DFT results

| Compound | Space group | Functional | Remark | Result |
|---|---|---|---|---|
| Ra3SiO | Pnma | r2SCAN meta-GGA | - | net magnetic moment 0.00 μB per formula unit |
| HfCo3P2 | P6/mmm, hexagonal | DFT (PBE) | another spin order may be lower | net moment 0.93 μB/formula unit |
| Mg2W3O8 | P6_3mc, hexagonal | r2SCAN meta-GGA | - | net moment per formula unit 0.00 μB |
| Eu3Be3AsP2 | P-62m, hexagonal | r2SCAN+rVV10 | - | net magnetic moment 22.75 μB/formula unit |
| CrGe2O6 | P4_2/mnm, tetragonal | DFT (PBE) | - | net magnetic moment 2.00 μB per formula unit |
| Mn2NbS4 | C2/m | TM | another spin order may be lower | net moment 4.68 μB/formula unit |
| vacancy-ordered double perovskite K2PdCl6 | Fm-3m | HSE06+D3 | - | net magnetic moment 0.00 μB per formula unit |
| Ag3SiS4 | I-42m, tetragonal | r2SCAN+rVV10 | - | total magnetic moment per formula unit 0.00 μB |
| GeSi7 | P63mc | r2SCAN meta-GGA | - | net magnetic moment 0.00 μB per formula unit |
| RbPrSe2 | R-3m, rhombohedral | DFT (PBEsol) | other calculations of this phase find no net moment | magnetic moment 2.0 μB/formula unit |
| Bi2RuFeO6 | P4/mmm, tetragonal | DFT-LDA | another spin order may be lower | net moment m per formula unit 5.28 μ_B |
| rhombohedral CrCl3 | - | rev-vdW-DF2+SOC | - | net magnetic moment 3.00 μB/formula unit |